First-principles data

Formula & Symmetry & Functional & Result \\
\hline
LaNiAs & P6_3/mmc & PBE & unit cell volume 124.4 Å³; number of formula units Z 2 \\
Cs2AgAuBr2Cl4 & Fmmm & r2SCAN & unit cell volume (Z = 4) 1251 Å³ \\
CoAgGaSb & Pmn2_1 & PBE & unit cell volume (Z = 2) 140.6 Å³ \\
Na6BiSbO8 & P2 & PBE & unit-cell volume 211.4 Å³; number of formula units Z 1; volume per atom 13.21 Å³ \\
NaLiBi2O6 & R3 & MACE-MPA-0 (machine-learned potential) & unit-cell volume (hexagonal axes) 427.0 Å³; number of formula units Z 3; volume per atom 14.23 Å³ \\
Mg8Rh2Bi3 & Cmmm & r2SCAN & conventional cell volume (26 atoms) 598.5 Å³ \\
LaReFe9Co2 & Imm2 & PBE & cell volume V (Z = 2) 345.3 Å³ \\
2H-SiGe & - & SCAN & conventional cell volume 85.26 Å³; number of formula units Z 2 \\
HfZr3N4 & P4/mmm & PBEsol & conventional cell volume 93.58 Å³; number of formula units Z 1 \\
CoFe & Cmmm & MACE-MPA-0 (machine-learned potential) & unit cell volume (Z = 2) 46.40 Å³ \\
antifluorite beryllium carbide & - & WC & conventional cell volume (Z = 4) 81.46 Å³; volume per atom 6.789 Å³ \\
TaWRu6 & P4/mmm & PET-OMAD-S (machine-learned potential) & volume of the conventional unit cell 112.7 Å³; number of formula units Z 1 \\